DFT results

## orthorhombic K2VI3F (Immm, #71)
AM05 results
remark: another spin order may be lower
total magnetic moment per formula unit: 3.00 μB

## YAuSb2 (P4/nmm)
r2SCAN meta-GGA results
total magnetic moment per formula unit: 0.00 μB

## hexagonal Zr4BN3 (P6_3/mmc, #194)
r2SCAN meta-GGA results
total magnetic moment per formula unit: 0.00 μB

## Pd8BiS (I4/mmm)
r2SCAN+rVV10 results
total magnetic moment per formula unit: 0.00 μB

## monoclinic Pb2Mo(PO4)(P2O7) (P2_1/c, #14)
r2SCAN+U results
total magnetic moment per formula unit: 0.00 μB

## rhombohedral Li3TbTe3 (R-3, #148)
r2SCAN+rVV10 results
remark: 4f moments left out
total magnetic moment per formula unit: 0.00 μB

## cubic Ni2InO4 (Fd-3m, #227)
r2SCAN+U results
total magnetic moment per formula unit: 3.00 μB

## monoclinic GaNb(PO4)2(SO4) (Cc, #9)
r2SCAN meta-GGA results
total magnetic moment per formula unit: 0.00 μB

## Ti2TaCo3 (Imma)
r2SCAN meta-GGA results
total magnetic moment per formula unit: 3.7 μB

## tetragonal Fe2Ir4GaAl (P4/mmm, #123)
r2SCAN+rVV10 results
total magnetic moment per formula unit: 9.04 μB

## triclinic Ba2CrF6 (P-1, #2)
DFT (PBEsol) results
total magnetic moment per formula unit: 0.00 μB

## orthorhombic Cd5Mn2O8 (Immm, #71)
r2SCAN+U results
total magnetic moment per formula unit: 0.00 μB

## rhombohedral Cs4SrH6 (R-3c, #167)
HSE06 hybrid DFT results
total magnetic moment per formula unit: 0.00 μB

## Fe4Co2PtNi (C2/m)
DFT (PBEsol) results
remark: another spin order may be lower
total magnetic moment per formula unit: 14.79 μB

## 1T-iron diiodide
r2SCAN+U+rVV10 results
remark: in its own antiferromagnetic order
total magnetic moment per formula unit: 0.00 μB

## Sr2CrMoO6 (I4/mmm)
r2SCAN meta-GGA results
total magnetic moment per formula unit: 2.0 μB

## orthorhombic RhCo5Ir3 (Imm2, #44)
EV93 results
remark: another spin order may be lower
total magnetic moment per formula unit: 8.08 μB

## orthorhombic Ag2GeTe2Se (Cmc2_1, #36)
r2SCAN meta-GGA results
total magnetic moment per formula unit: 0.00 μB

## rhombohedral Mn2BiBr (R3m, #160)
DFT (PBEsol) results
total magnetic moment per formula unit: 0.31 μB

## lithium oxide bromide antiperovskite
r2SCAN meta-GGA results
total magnetic moment per formula unit: 0.00 μB

## spinel cadmium iron oxide
r2SCAN+U results
total magnetic moment per formula unit: 0.00 μB

## tetragonal RbMo2F7 (I4/mmm, #139)
r2SCAN+U results
total magnetic moment per formula unit: 0.00 μB

## tetragonal Pr2Co3RuGe4 (P-4m2, #115)
r2SCAN meta-GGA results
remark: 4f moments left out
total magnetic moment per formula unit: 0.00 μB

## rhombohedral ScAlSe3 (R3c, #161)
r2SCAN meta-GGA results
total magnetic moment per formula unit: 0.00 μB

## tetragonal FeCo2In4 (I4/mmm, #139)
HSE06 hybrid DFT results
remark: doubtful: the cell isn't fully relaxed; another spin order may be lower
total magnetic moment per formula unit: 6.06 μB

## triclinic BaSbSe2F (P-1, #2)
r2SCAN+rVV10 results
total magnetic moment per formula unit: 0.00 μB

## orthorhombic Ni2GeO4F2 (Pnma, #62)
r2SCAN meta-GGA results
remark: another spin order may be lower
total magnetic moment per formula unit: 2.00 μB

## tetragonal HfTiN2 (P4/nmm, #129)
r2SCAN meta-GGA results
total magnetic moment per formula unit: 0.00 μB

## monoclinic Cs2RuRh3Sb4 (Cm, #8)
r2SCAN+rVV10 results
total magnetic moment per formula unit: 0.00 μB

## monoclinic Ga2V4O9 (C2/c, #15)
r2SCAN+U results
total magnetic moment per formula unit: 0.00 μB

## Ba3Mg2 (P4/mmm)
r2SCAN meta-GGA results
total magnetic moment per formula unit: 0.16 μB

## monoclinic CoSbF6 (P2_1, #4)
r2SCAN+U+rVV10 results
remark: the magnetic order is undecided
total magnetic moment per formula unit: 0.00 μB